First-principles data

ScHfMo3C5 [Pmn21] by r²SCAN -> conventional cell volume (20 atoms) 219.2 Å³
Co5SiB2 [No. 140] by r²SCAN -> unit-cell volume 295.7 Å³, number of atoms in the cell 32
VF3 [No. 167] by r2SCAN+rVV10 -> unit cell volume (hexagonal axes, 24 atoms) 286.6 Å³
InAlAsBi [No. 25] by PET-OMAD-S (machine-learned potential) -> unit-cell volume (4 atoms) 119.1 Å³, volume per atom 29.78 Å³
La2PH3 [No. 164] by r2SCANh -> unit cell volume (6 atoms) 98.04 Å³
SnGe5Si2 [No. 160] by GGA-PBEsol -> volume of the unit cell (hexagonal axes) 563.3 Å³, number of formula units Z 3, volume per atom 23.47 Å³
Ba2SrWO6 [I4/m] by r²SCAN -> cell volume V 316.2 Å³, number of atoms in the cell 20
LaTaN2Se [P4mm] by r²SCAN -> volume of the conventional unit cell (Z = 1) 95.04 Å³
LiYSe2 [No. 123] by r²SCAN -> unit cell volume 92.14 Å³, number of atoms in the cell 4
Rb2U2HfTe6 [C2/m] by r2SCAN+rVV10 -> volume of the conventional unit cell (Z = 2) 861.3 Å³, volume per atom 39.15 Å³
InP [No. 140] by GGA-PBE -> conventional cell volume (16 atoms) 345.4 Å³, volume per atom 21.59 Å³
WSe2 [No. 187] by DFT-LDA -> unit cell volume 182.2 Å³, number of formula units Z 3
Ru4ZnGa5 [No. 123] by GGA-PBEsol -> unit cell volume (10 atoms) 136.1 Å³, volume per atom 13.61 Å³
Hf3RhMn2Al3 [No. 189] by GGA-PBEsol -> unit-cell volume 143.4 Å³, number of formula units Z 1, volume per atom 15.93 Å³
Li3Mn2Fe3O8 [No. 166] by r2SCAN+U -> unit cell volume (hexagonal axes) 458.4 Å³, number of formula units Z 3, volume per atom 9.550 Å³
Cu2InAlSSe3 [P1] by r²SCAN -> volume of the conventional unit cell (8 atoms) 177.4 Å³
K5BaNbP4 [No. 9] by r2SCAN+rVV10 -> unit cell volume (Z = 4) 1403 Å³, volume per atom 31.89 Å³
Li2HAsS4 [P1] by MACE-MPA-0 (machine-learned potential) -> cell volume V 166.1 Å³, number of atoms in the cell 8, volume per atom 20.76 Å³
Na2Li5F7 [No. 2] by r2SCAN+rVV10 -> unit cell volume (Z = 4) 537.0 Å³
RbTlO [No. 12] by GGA-PBEsol -> conventional cell volume 300.5 Å³, number of formula units Z 4
Mg4IrCu [No. 97] by vdW-DF3-opt2 -> conventional cell volume (12 atoms) 215.8 Å³
Cs2BaMg2(CO3)4 [No. 164] by HSE06+D3 -> cell volume (21 atoms) 287.9 Å³
Hg3Pb2S2Te3 [No. 8] by MACE-MPA-0 (machine-learned potential) -> unit cell volume (Z = 2) 711.5 Å³, volume per atom 35.58 Å³
orthorhombic GeS by vdW-DF3-opt2 -> unit cell volume 165.7 Å³, number of formula units Z 4
PtTe2 [I4/mmm] by rVV10 -> conventional cell volume (12 atoms) 333.0 Å³
KSr2AsBr2 [P-6m2] by GGA-PBEsol -> cell volume 199.5 Å³, number of formula units Z 1
In2PAs [No. 8] by GGA-PBE -> cell volume V 672.2 Å³, number of formula units Z 6
CeCuAs2 [No. 129] by r²SCAN -> cell volume (8 atoms) 159.4 Å³
RbPuMo2O8 [No. 164] by r2SCAN+U -> cell volume (12 atoms) 246.4 Å³
Ba3Bi4O12 [Im-3m] by r²SCAN -> volume of the conventional unit cell 626.6 Å³, number of atoms in the cell 38
CaZrN2 [No. 74] by MACE-MPA-0 (machine-learned potential) -> unit cell volume (32 atoms) 425.4 Å³
PbCN2 [No. 62] by DFT-LDA -> unit cell volume 237.8 Å³, number of formula units Z 4